Simulation summary

Calculations on Zn4S3Se (P3m1) with PBEsol yield a unit cell volume (8 atoms) of 160.0 Å³ and a volume per atom of 20.01 Å³.
With PBEsol, we obtain for Ti2CoN2 (I4/mmm) a unit cell volume of 97.29 Å³ and a number of formula units Z of 2.
With vdW-DF-cx, we obtain for CdFe2SiP (I4mm) a unit cell volume of 136.6 Å³, a number of formula units Z of 2 and a volume per atom of 13.66 Å³.
With r2SCAN+rVV10, we obtain for BaCuSn3 (I4mm) a unit cell volume (10 atoms) of 264.2 Å³.
With PET-MAD-S 1.6+D3(BJ) (machine-learned potential), we obtain for Mg2SnGeN4 (Pc) a unit cell volume of 203.6 Å³ and a number of formula units Z of 2.
Calculations on PdCo2PtIn2 (P3m1) with HSE12s yield a unit cell volume of 98.11 Å³ and a number of formula units Z of 1.
With r2SCAN, we obtain for NpCu4Si2 (Cmmm) a unit cell volume (Z = 2) of 205.2 Å³ and a volume per atom of 14.66 Å³.
With r2SCAN, we obtain for Ni3RhAl4 (P4/mmm) a unit cell volume (Z = 1) of 97.04 Å³ and a volume per atom of 12.13 Å³.
With r2SCAN, we obtain for Cu2AlGaO4 (P-3m1) a unit cell volume of 83.12 Å³ and a number of formula units Z of 1.
Calculations on Ti6CO2 (P-31m) with r2SCAN yield a unit cell volume (Z = 1) of 111.3 Å³.
Calculations on VMo2Co9 (P-3m1) with r2SCAN+rVV10 yield a unit cell volume of 130.8 Å³ and a number of formula units Z of 1.
With r2SCAN, we obtain for Ba2Mg2O2SeTe (P3m1) a unit cell volume of 206.0 Å³ and a number of formula units Z of 1.
Calculations on HfTiN2 (P-6m2) with SCAN yield a unit cell volume of 41.84 Å³ and a number of formula units Z of 1.
With HSE06, we obtain for ordered ZrGeTe0.5Se0.5 (P4mm) a unit cell volume (6 atoms) of 123.0 Å³.
Calculations on LaNiNb2O7I (P4/mmm) with MACE-MPA-0 (machine-learned potential) yield a unit cell volume of 189.9 Å³ and a number of atoms in the cell of 12.
Calculations on MnFePtNi (R3m) with PBEsol (remark: not the ground state) yield a unit cell volume (hexagonal axes) of 152.4 Å³ and a number of formula units Z of 3.
Calculations on Ag2AuSn5P6 (Cm) with r2SCAN yield a unit cell volume (Z = 4) of 1295 Å³.
With r2SCAN, we obtain for Co2Mn3O8 (P63mc) (remark: not the ground state; doubtful: the cell isn't fully relaxed) a unit cell volume (26 atoms) of 260.9 Å³ and a volume per atom of 10.03 Å³.
Calculations on Ca7Sc2O10 (Cmcm) with r2SCAN yield a unit cell volume (Z = 4) of 993.3 Å³.
Calculations on tetragonal BaTiO3 with PBEsol yield a unit cell volume of 64.06 Å³ and a number of formula units Z of 1.
Calculations on AuCuSi (F-43m) with r2SCAN+rVV10+SOC yield a unit cell volume of 186.4 Å³ and a number of formula units Z of 4.
Calculations on Fe4SiGe3 (Im-3m) with SCAN yield a unit cell volume of 178.9 Å³, a number of formula units Z of 2 and a volume per atom of 11.18 Å³.
Calculations on NbMoB4 (P6/mmm) with PBEsol yield a unit cell volume of 53.03 Å³ and a number of atoms in the cell of 6.
With rev-vdW-DF2, we obtain for α-ThSi2-type LaSi2 (I41/amd) a unit cell volume of 263.1 Å³ and a number of atoms in the cell of 12.
With r2SCAN+D4, we obtain for ordered Ga0.5Al0.5Te (I4cm) a unit cell volume (16 atoms) of 470.2 Å³ and a volume per atom of 29.39 Å³.
With r2SCAN, we obtain for CsAg3Te3 (C2/m) a unit cell volume of 906.1 Å³ and a number of formula units Z of 4.
With PET-OMat-S (machine-learned potential), we obtain for YIrH6 (R-3m) a unit cell volume (hexagonal axes) of 202.5 Å³, a number of atoms in the cell of 24 and a volume per atom of 8.438 Å³.
Calculations on NaGaGeS4 (I-4) with vdW-DF3-opt2 yield a unit cell volume (Z = 2) of 332.4 Å³.
Calculations on W2OF8 (P1) with r2SCAN+U+rVV10 yield a unit cell volume of 145.3 Å³ and a number of atoms in the cell of 11.
Calculations on SrCaPt2SiGe5 (Amm2) with MACE-MPA-0 (machine-learned potential) yield a unit cell volume of 407.4 Å³, a number of formula units Z of 2 and a volume per atom of 20.37 Å³.
With r2SCAN+U, we obtain for Ca3Cr2O7 (Cmc21) a unit cell volume of 541.0 Å³ and a number of atoms in the cell of 48.
With HSE06, we obtain for BeCd4S2Te3 (Cm) a unit cell volume of 571.7 Å³ and a number of atoms in the cell of 20.